SrC₂ (C2/c) / HSE06 / calculated VBM–CBM gap: 3.10 eV